Calculated properties

When Cu3 Te12 Y7 (P1, #1) is calculated with Boltzmann equation in r2SCAN+rVV10, the wave-like tunneling fraction of the lattice thermal conductivity at 300 K from the Boltzmann transport equation with r2SCAN is 13.30 %, the ratio of maximum to minimum directional lattice thermal conductivity at 300 K from the Boltzmann transport equation with the r2SCAN functional is 1.91, the lowest directional κL at 300 K (r2SCAN, phonon BTE) is 1.00 W/(m K), the mean phonon Γ/ω at 300 K (r2SCAN BTE) is 1.99 % and the isotropic average of the lattice thermal conductivity tensor at 300 K (Boltzmann transport, r2SCAN meta-GGA) is 1.57 W/(m K).
We ran r2SCAN+rVV10 on Am1 Se3 Tl3 (P21/m, #11) and found that its N(EF) including spin-orbit coupling is 0.42 per eV per atom.
We ran r²SCAN on RbAcF4 (P4/mmm) and found that its Vzz at the F nucleus is 1.63 ×10²¹ V/m² and its electric field gradient asymmetry η at the fluorine nucleus is 0.85.
When Bi2 Cr1 O6 Pa1 (P1, #1) is calculated with r2SCAN+U, the VB1–VB2 splitting in the spin channel of the VBM is 0.48 eV.
We ran r2SCAN+rVV10 on As4 Mg9 Te5 Zn2 (I-4m2, #119) and found that its mean atomic volume is 28 Å3/atom.
We ran a hydrogen-like model (on r2SCAN's band mass) on Al on Mg's site in Mg2ZnO3 (P-3m1) (remark: a hydrogen-like estimate) and found that its HSE06 energy separation between the deepest defect level and the nearest band edge is 0.03 eV and its EC − ED for Al (HSE06) is 0.03 eV.
We ran PET-MAD-S 1.6 (machine-learned potential) on Cs1 O8 W2 Y1 (P-3m1, #164) and found that its lowest optical-branch frequency at the BZ center (negative for an imaginary mode) is 30.22 cm-1.
We ran PET-OMAD-S (machine-learned potential) on Ge1 In1 La1 (P3m1, #156) and found that its lowest optical-branch frequency at the BZ center (negative for an imaginary mode) is 116.2 cm-1.
When In12 Pd1 Y4 (Im-3m, #229) is calculated with r²SCAN, the lightness (L*) is 86, the CIE 1976 a* coordinate is -1, the b* value is 2 and the C* value in CIELAB color space is 3.
We ran HISS on ScCr5 (C2/m) and found that its DOS near EF (about ±0.2 eV) is 0.640 states/eV per atom.
We ran r2SCAN+rVV10 on tetragonal TaMoN(001) on a cubic AlP(110) substrate (remark: this method failed a lab check: work of separation) and found that its interfacial work of separation is 1.14 J m-2.
When Bi1 In1 O8 V2 (P-3m1, #164) is calculated with r²SCAN, the first-neighbor distance r(V–O) is 1.62 Å, the first-neighbor distance r(In–O) is 2.15 Å and the first-neighbor distance r(Bi–O) is 2.41 Å.
We ran r²SCAN on Nb4 Ru5 V1 (P4/mmm, #123) and found that its Re εr at 633 nm wavelength is 6.8 and its imaginary relative permittivity (2nk) at 633 nm is 33.
We ran r²SCAN on Al22 La3 Y3 (Cm, #8) and found that its heat of formation is -0.4 eV/atom.
We ran r²SCAN on In1 N2 Sn1 Ti4 (P-6m2, #187) and found that its plasma energy ħω_p is 3.72 eV, its rms Fermi velocity ⟨v_F²⟩^(1/2) is 3.63 ×10⁵ m/s, its ρ·λ is 15.7 ×10⁻¹⁶ Ω m², its lowest plasma frequency ωp is 2.32 eV, its maximum plasma energy ħω_p is 4.25 eV and its best-axis ρλ is 12.7 ×10⁻¹⁶ Ω m².
We ran SevenNet-0 (machine-learned potential) on O12 Pb1 Sr4 Zr3 (P-1, #2) and found that its bulk modulus is 137 GPa.
We ran r²SCAN on Zr2Ni4InGa (P-3m1) and found that its single-crystal elastic constant C11 is 253 GPa, its single-crystal elastic constant C12 is 122 GPa, its single-crystal elastic constant C13 is 107 GPa, its single-crystal elastic constant C33 is 233 GPa, its single-crystal elastic constant C44 is 55.6 GPa and its single-crystal elastic constant C14 is -1.2 GPa.
We ran r²SCAN on double perovskite Sr2LuIrO6 (absolute temperature 600 K) and found that its wavenumber below which modes carry 50% of the heat in a polycrystal with 100 nm grains is 66 cm-1 and its wavenumber below which modes carry 90% of the heat in a polycrystal with 100 nm grains is 194 cm-1.
When the H(i) defect in Be2 Cu1 Ga1 Te4 (I-42m, #121) is calculated with r2SCAN+rVV10, against HSE06's band edges, the depth ΔE of the deepest defect level from the closer of Ec and Ev is 0.52 eV, the depth of the donor charge transition level from the CBM is 1.09 eV, the acceptor level position above Ev is 0.52 eV and the formation energy of interstitial H⁺ with the Fermi level at the valence band maximum is 1.53 eV.
We ran r²SCAN on non-crystalline CoTa (remark: a learned potential made the glass) and found that its harmonic vibrational heat capacity per unit mass at 100 K is 0.136 J g⁻¹ K⁻¹, its harmonic vibrational heat capacity per unit mass at 150 K is 0.169 J g⁻¹ K⁻¹, its harmonic vibrational heat capacity per unit mass at 200 K is 0.184 J g⁻¹ K⁻¹, its harmonic vibrational heat capacity per unit mass at 250 K is 0.192 J g⁻¹ K⁻¹, its harmonic vibrational heat capacity per unit mass at 300 K is 0.197 J g⁻¹ K⁻¹ and its harmonic vibrational heat capacity per unit mass at 400 K is 0.201 J g⁻¹ K⁻¹.
When NaVS2 (R3m) is calculated with r²SCAN, the largest local spin moment inside an integration sphere is 1.71 μB.
When Al1 Ba1 Mg1 Zn1 (F-43m, #216) (P = 1.5 GPa) is calculated with HISS+SOC, the mean atomic volume is 25 Å3/atom.
When Fe1 Ir3 (Pm-3m, #221) is calculated with r²SCAN, the DOS near EF (about ±0.4 eV) is 0.860 states/eV per atom and the spin polarization near EF is 23.40 %.
When the V(Mo) defect in ordered W0.25Mo0.75Se2 (P-6m2, #187) (2h site at (1/3, 2/3, 0.25)) is calculated with r2SCAN+rVV10 with HSE06 band edges (remark: further charges may be stable), the unpaired-spin count for q = -1 is 3 and the unpaired-spin count for q = -2 is 0.00.